{"formula": "orthorhombic Y3Rh", "sg": "Pnma", "case": "dilute P dopant", "xc": "r2SCAN meta-GGA", "remark": "it replaces Rh", "enthalpy of dissolution per solute atom at saturation [eV]": 0.41, "relaxation volume ΔV_rel [Å³ per solute atom]": 1.6}
{"formula": "tetragonal scandium niobate", "sg": "I4_1/a", "xc": "HSE06 hybrid DFT", "median energy of optical transitions [eV]": 9.024}
{"formula": "BaNd2NiO5", "sg": "Immm", "xc": "r2SCAN+U", "remark": "4f levels left out; 4f moments left out", "band gap pressure coefficient [meV/GPa]": -34.0, "computed bandgap volume deformation potential αV [eV]": 4.46, "computed aV (lowest direct gap) [eV]": 4.44, "relative change in magnetic moment per unit volumetric strain, (dM/M)/(dV/V)": 0.04, "bulk modulus of elasticity [GPa]": 131}
{"formula": "monoclinic KGaCr2O8", "sg": "C2/m", "xc": "r2SCAN meta-GGA", "second-order elastic constant C46 [GPa]": 1.2}
{"formula": "trigonal Hf4In2CP", "sg": "P-3m1", "xc": "r2SCAN meta-GGA", "distance between the nearest hafnium and carbon atoms [Å]": 2.31, "distance between the nearest hafnium and phosphorus atoms [Å]": 2.49, "distance between the nearest hafnium and indium atoms [Å]": 3.12}
{"formula": "monoclinic C4H6", "sg": "C2/m", "xc": "r2SCAN meta-GGA", "remark": "doubtful: it includes the strain energy of another functional's geometry", "formation enthalpy [eV atom⁻¹]": 0.01}
{"formula": "BaSrO2", "sg": "R-3m", "xc": "r2SCANh", "computed smallest direct band-gap energy Eg,dir [eV]": 3.80, "computed band gap in the presence of spin-orbit coupling [eV]": 3.75, "crystallographic density Dx [g/cm3]": 5.60, "energy relative to the most stable decomposition products [meV/atom]": 23}
{"formula": "cubic CmIr2", "sg": "Fd-3m", "xc": "r2SCAN meta-GGA", "number of electrons in occupied 6d states per curium atom": 2.3, "mean energy of the occupied curium 6d states measured from EF [eV]": -3.19, "number of electrons in occupied 5f states per curium atom": 7.1, "mean energy of the occupied curium 5f states measured from EF [eV]": -3.14, "number of electrons in occupied 5d states per Ir atom": 7.9, "normalized first moment of the occupied Ir 5d projected density of states about EF [eV]": -2.93}
{"formula": "orthorhombic Y3RhPt2AlSn2", "sg": "Amm2", "xc": "r2SCAN meta-GGA", "bare Drude plasma energy [eV]": 3.79, "lowest principal unscreened plasma frequency [eV]": 2.82, "lowest volume plasmon energy Ep [eV]": 14.94, "αs (opaque sample) [%]": 50, "T_lum (film thickness 10 nm) [%]": 23, "width of the energy range where the principal components of Re ε differ in sign [eV]": 0.00}
{"formula": "hexagonal SrNi2Si", "sg": "P6_3/mmc", "xc": "r2SCAN meta-GGA", "CIELAB lightness L*": 74, "color coordinate a*": -2, "colour coordinate b*": 0.00, "chroma C*": 2}
{"formula": "monoclinic LiPrO2", "sg": "P2_1/c", "xc": "r2SCAN meta-GGA", "modulus of rigidity (G) [GPa]": 60.8, "E [GPa]": 155, "negative ratio of transverse to axial strain": 0.27, "crystallographic density Dx [g/cm3]": 5.87, "bulk modulus of elasticity [GPa]": 108, "universal anisotropic index": 0.61}
{"formula": "monoclinic C3H6BrLiN2", "sg": "P2_1/c", "xc": "r2SCAN+rVV10", "crystallographic density Dx [g/cm3]": 1.72}
{"formula": "orthorhombic scandium monosilicide", "sg": "Pnma", "xc": "r2SCAN meta-GGA", "temperature coefficient of resistance (TCR) at 300 K [% per K]": 0.41, "volume resistivity at 77 K [uOhm cm]": 1.5, "ρ_wire (8 nm, 300 K, best of three axes) [uOhm cm]": 15, "current-weighted electron mean free path at 300 K [nm]": 9.6, "Drude relaxation time at 300 K [fs]": 19, "electronic thermal conductivity from the Wiedemann–Franz law at 300 K [W/m-K]": 39}
{"formula": "tetragonal Ni3RhZr8", "sg": "P422", "xc": "DFT (PBEsol)", "V/N [Å3/atom]": 18.1}
{"formula": "Ca3Te2S", "sg": "C2/c", "xc": "r2SCAN+rVV10", "magnetic moment per atom [μB/atom]": 0.00}
{"formula": "orthorhombic ordered YFe2Si1.5Ge0.5", "sg": "Amm2", "case": "biaxially strained by +2.4% in the (001) plane, cell otherwise fixed", "xc": "r2SCAN meta-GGA", "softest optical mode frequency at q = 0 (negative if unstable) [cm-1]": 112.8}
{"formula": "CrVO4-type indium vanadate", "xc": "HSEsol", "C33 [GPa]": 160, "C44 [GPa]": 51.6, "C66 [GPa]": 38.3}
{"formula": "monoclinic LaInS3", "sg": "P2_1/m", "case": "at 300 kelvin", "xc": "r2SCAN+rVV10", "median speed of heat-carrying phonons along the highest-κ direction [km/s]": 2.1, "median heat-carrier lifetime in the most thermally conductive direction [ps]": 16}
{"formula": "trigonal Sr2Ni3", "sg": "P-3m1", "xc": "DFT (PBEsol)", "a-axis length [Å]": 4.048, "unit-cell parameter c [Å]": 8.545, "crystallographic density Dx [g/cm3]": 4.811, "mean distance to the closest neighbouring atom [Å]": 2.506}
{"formula": "monoclinic ZnMnSi2O6", "sg": "C2/c", "xc": "r2SCAN+U", "root mean square displacement (RMSD) of Zn along the crystallographic a axis at 298 K [Å]": 0.093, "rms displacement of Zn along the b axis at 298 K [Å]": 0.090, "root-mean-square displacement of zinc along the c axis at 298 K [Å]": 0.077, "root mean square displacement (RMSD) of Mn along the crystallographic a axis at 298 K [Å]": 0.094, "rms displacement of Mn along the b axis at 298 K [Å]": 0.088, "root-mean-square displacement of manganese along the c axis at 298 K [Å]": 0.071}
{"formula": "HfTi2Fe9", "sg": "R-3m", "xc": "r2SCAN + spin-orbit coupling", "total spin magnetisation (μ₀M_spin) [T]": 1.28}
{"formula": "orthorhombic ScCrB4", "sg": "Pbam", "xc": "r2SCAN + spin-orbit coupling", "magnetocrystalline anisotropy energy per unit volume [MJ/m³]": 0.019, "magnetic anisotropy energy (MAE) [meV per magnetic atom]": 0.0062}
{"formula": "cryolite-type sodium yttrium chloride", "xc": "r2SCAN+rVV10", "mean vibrational wavenumber of the Na sublattice [cm-1]": 139, "mean vibrational wavenumber of the Y sublattice [cm-1]": 156, "mean vibrational wavenumber of the Cl sublattice [cm-1]": 149}
{"formula": "Heusler Co2MnSi", "sg": "Fm-3m", "xc": "r2SCAN meta-GGA", "crystallographic density Dx [g/cm3]": 7.67, "energy relative to the most stable decomposition products [meV/atom]": -123, "E_coh [eV atom⁻¹]": 4.81, "Fermi-level density of states [per eV per atom]": 0.28}
{"formula": "monoclinic Pr4B4O11F2", "sg": "C2/c", "xc": "r2SCAN meta-GGA", "remark": "4f levels left out", "energy above the hull (EAH) [meV/atom]": 1, "crystallographic density Dx [g/cm3]": 5.84}
{"formula": "antifluorite Rb2Se", "sg": "Fm-3m", "case": "(331) surface", "xc": "r2SCAN meta-GGA", "surface energy σ [J/m^2]": 0.22}
{"formula": "orthorhombic ordered Ta0.5Nb0.5Pd5Ag2", "sg": "Cmmm", "xc": "MGGAC", "density of states N(E) averaged over approximately EF ± 0.4 eV [states/eV per atom]": 0.434}
{"formula": "monoclinic MgZn5O6", "sg": "C2/m", "case": "(100) surface plane, film thickness 6.4 Å", "xc": "EV93", "surface EA [eV]": 3.26}
{"formula": "WSb3(PO4)6", "sg": "R3", "xc": "r2SCAN+U", "total spin magnetization with SOC [μB per formula unit]": 1.00}
{"formula": "tetragonal HfPd6Ga", "sg": "P4/mmm", "xc": "r2SCAN meta-GGA", "Im ε_inter at ħω = 0.5 eV": 16, "Im ε_inter at ħω = 0.75 eV": 21, "Im ε_inter at ħω = 1 eV": 24, "Im ε_inter at ħω = 1.25 eV": 26, "Im ε_inter at ħω = 1.5 eV": 30, "Im ε_inter at ħω = 2 eV": 33}
{"formula": "alpha-quartz germanium dioxide", "case": "H_{i}–Si_{Ge} complex", "xc": "HSE06 hybrid DFT", "remark": "shallow levels aren't counted", "maximum stable defect charge q [e]": 1}
{"formula": "Sr3Fe2O5", "sg": "Immm", "xc": "r2SCAN meta-GGA", "magnetic moment per atom [μB/atom]": 0.00}